ZrCl3 (C2/m) by r²SCAN+rVV10 => total magnetic moment 0.00 μB/formula unit
CoNi3Be5 (P-31m) by DFT (r2SCAN) (remark: the magnetic order is undecided) => total magnetic moment 0.00 μB/formula unit